DFT results

| Compound | Space group | Method | Result | observed |
|---|---|---|---|---|
| Ba3Al2UO8 | P-3m1 | r2SCAN+U shifted to the HSE06 gap | index of refraction at 589 nm for light polarized perpendicular to the c-axis 1.88; real part of the refractive index for E ∥ c at 589 nm 1.92 | - |
| Nb3TeI7 | P63mc | r2SCAN+rVV10 shifted to the HSE06 gap | index of refraction at 589 nm for light polarized perpendicular to the c-axis 3.52; real part of the refractive index for E ∥ c at 589 nm 2.63 | - |
| rhombohedral Cm$_{4}$Zr$_{3}$TiO$_{14}$ | R$\bar{3}$m | r2SCAN shifted to the HSE06 gap | index of refraction at 589 nm for light polarized perpendicular to the c-axis 2.15; real part of the refractive index for E ∥ c at 589 nm 2.17 | - |
| monoclinic NiWO$_{4}$ | C2/m | r2SCAN+U shifted to the HSE06 gap | refractive index at 589 nm nearly normal to the ab plane 2.11; index of refraction along b at a wavelength of 589 nm 2.17; refractive index at 589 nm for light polarized at 6° to a 2.17 | - |
| orthorhombic SrErCuS$_{3}$ | Cmcm | r2SCAN shifted to the HSE06 gap | index of refraction along a at a wavelength of 589 nm 2.57; index of refraction along b at a wavelength of 589 nm 2.49; real part of the refractive index for E ∥ c at 589 nm 2.56 | - |
| trigonal KAgPuBr$_{6}$ | P$\bar{3}$1c | r2SCAN+rVV10 shifted to the HSE06 gap | index of refraction at 589 nm for light polarized perpendicular to the c-axis 1.73; real part of the refractive index for E ∥ c at 589 nm 1.85 | - |
| orthorhombic SiOF$_{2}$ | Pbcm | r2SCAN+rVV10 shifted to the HSE06 gap | index of refraction along a at a wavelength of 589 nm 1.40; index of refraction along b at a wavelength of 589 nm 1.41; real part of the refractive index for E ∥ c at 589 nm 1.42 | - |
| triclinic C$_{10}$H$_{18}$O$_{4}$Sn$_{2}$ | P$\bar{1}$ | r2SCAN+rVV10 shifted to the HSE06 gap | refractive index at 589 nm for light polarized at 46° to a 1.63; refractive index (589 nm, 41° from c) 1.79; RI at 589 nm (vibration direction 34° from b) 1.81 | - |
| h-HoMnO$_{3}$ | - | r2SCAN+U shifted to the HSE06 gap | index of refraction at 589 nm for light polarized perpendicular to the c-axis 2.16; real part of the refractive index for E ∥ c at 589 nm 2.21 | - |
| chalcopyrite-type ZnSiP$_{2}$ | - | r2SCAN shifted to the HSE06 gap | index of refraction at 589 nm for light polarized perpendicular to the c-axis 3.28; real part of the refractive index for E ∥ c at 589 nm 3.31 | refractive index 3.31 (at 600 nm, in the basal plane, 300 K), refractive index 3.06 (at 900 nm, in the basal plane, 300 K) |
| tetragonal BaSnTe$_{2}$ | P4/mmm | r2SCAN+rVV10 shifted to the HSE06 gap | index of refraction at 589 nm for light polarized perpendicular to the c-axis 4.12; real part of the refractive index for E ∥ c at 589 nm 3.59 | - |
| Rb2SrUS4 | P2/m | r2SCAN+rVV10 shifted to the HSE06 gap | refractive index (589 nm, 42° from c) 2.00; refractive index at 589 nm for light polarized at 25° to a 2.12; index of refraction along b at a wavelength of 589 nm 2.19 | - |